{"formula": "YNp2O6", "sg": "P-1", "case": "237Np Mössbauer spectrum", "xc": "r2SCAN meta-GGA", "mean isomer shift δ with respect to NpAl2 [mm/s]": -18}
{"formula": "NaCsBr2", "sg": "#129", "xc": "r²SCAN+rVV10", "n-type DOS effective mass [mₑ]": 0.36, "effective density of states at the conduction band edge at 300 K [cm^-3]": 5.5e+18, "gap to the next-higher conduction band [eV]": 0.86, "effective mass of holes [mₑ]": 1.4, "hole density-of-states effective mass [mₑ]": 7.2, "effective density of states for holes at T = 300 K [cm^-3]": 4.8e+20}